C₂₈H₂₈N₂O₈ [P-1] | r2SCAN+rVV10 | unit-cell volume (66 atoms): 613.8 Å³
β-Ge3N4 [P63/m] | PET-MAD-S 1.6 (machine-learned potential) | unit-cell volume (14 atoms): 172.3 Å³
HfPbO₃ [P4mm] | SevenNet-l3i5+D3(BJ) (machine-learned potential) | unit-cell volume (5 atoms): 71.31 Å³
GaAl2BN4 [Pm] | optPBE-vdW | unit-cell volume: 77.58 Å³ | number of atoms in the cell: 8
Cu₄W [I4/mmm] | MACE-MPA-0 (machine-learned potential) | unit-cell volume (Z = 2): 128.1 Å³
PNbSe4 [Cmmm] | r2SCAN | unit-cell volume: 278.6 Å³ | number of atoms in the cell: 12
KYSe₂O₈ [I-4] | r2SCAN | unit-cell volume: 309.8 Å³ | number of atoms in the cell: 24 | volume per atom: 12.91 Å³
NiMo₂FeTa₂ [C2/m] | PET-OMat-S (machine-learned potential) | unit-cell volume: 179.4 Å³ | number of formula units Z: 2 | volume per atom: 14.95 Å³
AgCoSi₂ [Pmc2₁] | PBE | unit-cell volume: 115.2 Å³ | number of formula units Z: 2 | volume per atom: 14.39 Å³
Nb₃TeSe₂Cl₃ [Cm] | r2SCAN+rVV10 | unit-cell volume (Z = 2): 397.8 Å³
Pd₆LiCs₁₁I₁₂Cl₂₄ [P1] | HSEsol | unit-cell volume (Z = 1): 1743 Å³
Al₂PtCo [Imm2] | MACE-MPA-0 (machine-learned potential) | unit-cell volume: 315.7 Å³ | number of formula units Z: 6
TaSi [P-6m2] | SCAN | unit-cell volume: 31.14 Å³ | number of formula units Z: 1
NiCu3 [I4/mmm] | EAM (force field) | unit-cell volume (Z = 2): 94.10 Å³
trigonal NbLiO₃ | PET-MAD-S 1.6 (machine-learned potential) | unit-cell volume (hexagonal axes, 30 atoms): 315.9 Å³
FeB-type TiSi [Pnma] | PET-OMat-S (machine-learned potential) | unit-cell volume: 119.6 Å³ | number of formula units Z: 4
Sb₂SSeTe [R3m] | PET-MAD-S 1.6+D3(BJ) (machine-learned potential) | unit-cell volume (hexagonal axes, 15 atoms): 417.9 Å³
TaNiF₆ [Fm-3m] | r2SCAN+rVV10 (remark: doubtful) | unit-cell volume: 507.8 Å³ | number of atoms in the cell: 32
Sb2Si2O7 [Fd-3m] | SevenNet-0 (machine-learned potential) | unit-cell volume: 948.5 Å³ | number of atoms in the cell: 88 | volume per atom: 10.78 Å³
Mo₂ZrO₅ [Pmmn] | r2SCAN | unit-cell volume (Z = 2): 185.3 Å³
Y5Zr3N8 [R-3m] | PET-MAD-S 1.6 (machine-learned potential) | unit-cell volume (hexagonal axes, 48 atoms): 652.7 Å³ | volume per atom: 13.60 Å³
Ga₃CdCa [I-4m2] | PET-MAD-S 1.6 (machine-learned potential) | unit-cell volume (10 atoms): 208.9 Å³
Sn₈TiHg₇Ag₁₆Se₃₂ [Cm] | r2SCAN+rVV10 | unit-cell volume (Z = 2): 3498 Å³ | volume per atom: 27.33 Å³
AlMgCsCl₆ [P312] | r2SCAN+rVV10 | unit-cell volume: 263.8 Å³ | number of atoms in the cell: 9 | volume per atom: 29.31 Å³